First-principles data

Formula; Symmetry; Functional; Average nearest-neighbor distance at the 6-coordinate Si site [Å]
zirconium tungsten molybdenum silicide ZrW2MoSi4; No. 12; r²SCAN; 2.568